Simulation summary

Pd2(SeO3)(TeO3) in Pm by r²SCAN+rVV10 -> total magnetization 0.00 μB per formula unit
VSnS4 in C2/m by DFT-LDA (remark: another spin order may be lower) -> net moment per formula unit 0.65 μB
ytterbium copper osmium oxide Yb2CuOsO6 in C2/m, No. 12 by r²SCAN -> total spin moment per formula unit 0.00 μB
ZrTiV2O6 in R3 by r²SCAN+U -> total spin moment per formula unit 0.00 μB
intermetallic HfRhSn in P-62c, No. 190 by r²SCAN -> net magnetic moment 0.00 μB per formula unit
iron iridium boride FeIrB in Fdd2, No. 43 by HSE -> magnetic moment 3.01 μB/formula unit
Ta4SiH5 in P4/nmm, No. 129 by r²SCAN -> total magnetic moment 0.00 μB per formula unit
NaCaScF6 in P3 by r²SCAN -> total magnetic moment 0.00 μB/formula unit
intermetallic Mg3Sc4Rh in P4/mmm, No. 123 by r²SCAN (remark: doubtful) -> magnetic moment 0.32 μB/formula unit
CdSc4Hf(AsO4)6 in Imm2, No. 44 by r²SCAN -> net magnetic moment 0.00 μB per formula unit
KNdSe2 in R-3m by LDA+U+SOC (remark: not the ground state) -> net moment 2.92 μB/formula unit
Tl2AgSbS4 in C2/c, No. 15 by r²SCAN+rVV10 -> magnetic moment 0.00 μB per formula unit
YB2C4 in Cmcm, No. 63 by GGA-PBEsol -> total spin moment per formula unit 0.00 μB
rubidium copper bromide Rb4Cu3Br10 in I4/mmm, No. 139 by r²SCAN+U+rVV10 -> total spin moment 0.42 μB per formula unit
intermetallic Lu2FeCo3 in P6_3/mmc, No. 194 by GGA-PBE (remark: another spin order may be lower) -> magnetic moment 4.66 μB per formula unit
potassium manganese rhenium oxide K2Mn2ReO6 in C2/m, No. 12 by r²SCAN -> magnetic moment 0.00 μB per formula unit